Computed values

Compound, Symmetry, Theory, Result
Cs12O2Br5Cl3, R32, DFT-PBEsol, unit cell volume (hexagonal axes) 2635 Å³; number of atoms in the cell 66; volume per atom 39.93 Å³
GaAlSb2, P3m1, PET-OMAD-S (machine-learned potential), volume of the unit cell 115.3 Å³; number of atoms in the cell 4
Ag6Co2Ti3Zr5, I4mm, DFT-PBEsol, cell volume V 548.8 Å³; number of formula units Z 2; volume per atom 17.15 Å³
ordered KTa0.5Nb0.5O3, Imm2, DFT-PBEsol, volume of the conventional unit cell 254.6 Å³; number of atoms in the cell 20
SnK2I6, P4/mnc, MACE-MPA-0 (machine-learned potential), cell volume V 803.2 Å³; number of formula units Z 2
KHF2, R-3m, SCAN+rVV10, cell volume V (hexagonal axes) 198.0 Å³; number of atoms in the cell 12
BaTaNO2, P4/mmm, DFT (r2SCAN), unit-cell volume (5 atoms) 69.19 Å³
Er2SmNa3Te6, C2/m, r²SCAN+rVV10, conventional cell volume (24 atoms) 744.2 Å³